First-principles data

When Ti$_2$P (space group P$\bar{6}$2m, hexagonal) is calculated with r2SCAN, intrinsic part, bands filled at 300 K, the spin Hall conductivity in r2SCAN with the spin along its own flow is 133 ħ/e S/cm and the spin Hall conductivity in r2SCAN is -174 ħ/e S/cm.